First-principles data

tetragonal Ta2MnRh (P4/mmm)
functional: r2SCAN meta-GGA
m(Ta): -0.18 μB
m(Mn): 3.28 μB
m(Rh): -0.10 μB

Fm-3m Pd (100)/Fm-3m Cu (100) junction, fit 4
functional: r2SCAN+rVV10
work of separation W_sep: 3.67 J/m²
shortest film–substrate distance: 2.38 Å
contact potential difference (CPD): 0.677 eV

tetragonal BaCuBiAs (P4/nmm)
functional: r2SCAN+rVV10
interband ε2 at 0.5 eV: 26
interband ε2 at 0.75 eV: 8.8
interband ε2 at 1 eV: 3.3
interband ε2 at 1.25 eV: 1.4
interband ε2 at 1.5 eV: 1.1
interband ε2 at 2 eV: 2.2

rhombohedral Ni2Bi3 (R-3c)
functional: r2SCAN meta-GGA
interband ε2 at 0.5 eV: 126
interband ε2 at 0.75 eV: 101
interband ε2 at 1 eV: 66
interband ε2 at 1.25 eV: 43
interband ε2 at 1.5 eV: 26
interband ε2 at 2 eV: 22

monoclinic C9H16O5Si2 (C2/c)
functional: HSE06 hybrid DFT
theoretical minimum vertical gap between the valence and conduction bands: 7.46 eV
bandgap calculated with spin–orbit coupling (SOC): 7.44 eV

RuPS (P21/c)
functional: r2SCAN meta-GGA
strongest infrared line wavenumber: 327 1/cm
integrated intensity of the strongest infrared absorption band: 563 km/mol
total intensity of the IR-active modes: 1960 km/mol
highest polar LO phonon frequency: 458 1/cm

monoclinic Nb3Se5Cl7 (P21/m), (001) surface plane, terminated by Se over Nb, 2 Cl, 2 Cl and Cl
functional: r2SCAN+rVV10
vertical relaxation of surface selenium (negative towards the centre of the slab): 0.02 Å

Ca3RuO6 (P21/c), at 600 K
functional: r2SCAN meta-GGA
median phonon mean free path for heat conduction: 9.0 nm
median phonon group velocity (heat-carrying modes): 3.3 km s⁻¹
median phonon scattering time for heat-carrying modes: 1.9 ps